## SbAs3Se6 (P21/m)
r2SCAN+rVV10 results
field gradient Vzz (Sb): -13.5 ×10²¹ V/m²
field gradient's asymmetry (Sb): 0.53
quadrupole coupling size (Sb): 177 MHz
highest NQR line (Sb): 50.6 MHz

## strontium tin selenide SrSnSe₂ (Pmc2₁)
r2SCAN+rVV10 results
field gradient Vzz (Sr): 3.69 ×10²¹ V/m²
field gradient's asymmetry (Sr): 0.24
quadrupole coupling size (Sr): 27.2 MHz
highest NQR line (Sr): 4.51 MHz
field gradient Vzz (Sn): -18.1 ×10²¹ V/m²
field gradient's asymmetry (Sn): 0.12

## ZrAl3-type Pd3Tl (I4/mmm)
DFT-r2SCAN results
field gradient Vzz (Tl): -1.18 ×10²¹ V/m²
field gradient's asymmetry (Tl): 0.00

## La1 Ni1 Rh2 Sc2 Sn3 (Amm2)
DFT-r2SCAN results
field gradient Vzz (La): 1.84 ×10²¹ V/m²
field gradient's asymmetry (La): 0.96
quadrupole coupling size (La): 9.15 MHz
highest NQR line (La): 1.77 MHz
field gradient Vzz (Sc): 2.15 ×10²¹ V/m²
field gradient's asymmetry (Sc): 0.10